Computed values

formula; symmetry; case; functional; result
Ni3ScMg2; P4/mmm; -; SG4; B0 100 GPa
La2YAlC; P4/mmm; -; r2SCAN; "Vzz(La) -30.7 ×10²¹ V/m²; electric field gradient asymmetry η at the lanthanum nucleus 0.12; magnitude of CQ(La) 153 MHz; La NQR frequency ν_NQR (highest line) 32.7 MHz; Vzz(Y) -24.7 ×10²¹ V/m²; electric field gradient asymmetry η at the yttrium nucleus 0.00"
hexagonal LiZnSb; P63mc; -; r2SCAN with spin–orbit coupling; "magnitude of the valence-band spin splitting 39 meV; linear spin-splitting coefficient for holes 0.85 eV Å; spin splitting of the conduction band 7 meV; spin-splitting coefficient α for conduction electrons 0.39 eV Å"
NiZnMgF6; P-31c; temperature: 600 K; r2SCAN+U; "50% quantile of the κL-weighted phonon frequency distribution for a 100 nm grain size 76 cm^-1; 90% quantile of the κL-weighted phonon frequency distribution for a 100 nm grain size 221 cm^-1"